WC run on tetragonal In4ZrHf2 [P4/mbm] (remark: doubtful: it includes the strain energy of another functional's geometry) finished: energy of mixing from Hf3In4 and Zr3In4 in the P4/mbm structure = 16.02 meV/atom